## La4N2Se2S in C2/m
HSE06 hybrid DFT results
electronic dielectric constant: 6.46
n: 2.54
birefringence: 0.140
reflectivity below the band gap: 0.190
high-frequency polarizability α_∞: 34.2 Å³ per formula unit

## CrTaO4 in I41md
HSE06 hybrid DFT results
electronic dielectric constant: 4.94
n: 2.22
birefringence: 0.112
reflectivity below the band gap: 0.144
high-frequency polarizability α_∞: 8.86 Å³ per formula unit